{"compound": "Bi2WO6", "space_group": "Aea2", "method": "HSE06", "calculated band gap [eV]": 3.30}
{"compound": "yttrium aluminum germanide (Y₃Al₃Ge₂)", "space_group": "Cmcm, No. 63", "method": "r²SCAN", "n(Y 4d) per atom summed over filled states": 2.2, "occupied Y 4d band centre relative to EF [eV]": -2.09, "n(Al 3p) per atom summed over filled states": 2.2, "occupied Al 3p band centre relative to EF [eV]": -3.09, "n(Ge 4s) per atom summed over filled states": 1.2, "occupied Ge 4s band centre relative to EF [eV]": -9.54}
{"compound": "calcium protactinium hydride (Ca₂PaH₈)", "space_group": "Immm, No. 71", "method": "r²SCAN", "spin polarization P of the electric current [%]": 98}
{"compound": "neodymium cobalt platinum oxide (Nd₂CoPtO₆)", "space_group": "P2₁/c, No. 14", "method": "r²SCAN+U", "shear modulus G [GPa]": 56.6, "Young's modulus E [GPa]": 154, "ν": 0.36, "calculated density [g/cm^3]": 8.62, "inverse volume compressibility [GPa]": 180, "universal anisotropy": 0.44}